ZnNbF$_6$ (#149) / r2SCAN meta-GGA / isochoric heat capacity (50 K): 36.8 J/(mol K) / isochoric heat capacity (100 K): 88.0 J/(mol K) / isochoric heat capacity (200 K): 144.8 J/(mol K) / isochoric heat capacity (298 K): 169.6 J/(mol K) / isochoric heat capacity (600 K): 190.4 J/(mol K) / isochoric heat capacity (1000 K): 196.0 J/(mol K)
NiCu$_2$Zn (#123) / r2SCAN meta-GGA / isochoric heat capacity (50 K): 20.8 J/(mol K) / isochoric heat capacity (100 K): 59.6 J/(mol K) / isochoric heat capacity (200 K): 86.4 J/(mol K) / isochoric heat capacity (298 K): 93.6 J/(mol K) / isochoric heat capacity (600 K): 98.0 J/(mol K) / isochoric heat capacity (1000 K): 99.2 J/(mol K)
Sr2PdPtO6 (R-3, #148) / r2SCAN meta-GGA / isochoric heat capacity (50 K): 50 J/(mol K) / isochoric heat capacity (100 K): 108 J/(mol K) / isochoric heat capacity (200 K): 171 J/(mol K) / isochoric heat capacity (298 K): 204 J/(mol K) / isochoric heat capacity (600 K): 236 J/(mol K) / isochoric heat capacity (1000 K): 244 J/(mol K)
CsSmMnSe3 (Cmcm) / r²SCAN+rVV10 / isochoric heat capacity (50 K): 68.4 J/(mol K) / isochoric heat capacity (100 K): 114.0 J/(mol K) / isochoric heat capacity (200 K): 138.6 J/(mol K) / isochoric heat capacity (298 K): 144.6 J/(mol K) / isochoric heat capacity (600 K): 148.2 J/(mol K) / isochoric heat capacity (1000 K): 149.4 J/(mol K)